When Si0.03125Ge0.96875/Al0.625Ga0.375P0.75Sb0.25 on ZnS0.625Te0.375(110) is calculated with HSE06 with spin–orbit coupling, the VBO (first layer − the second layer) is 0.792 eV, the theoretical energy gap of the first layer is 0.742 eV and the theoretical energy gap of the second layer is 1.578 eV.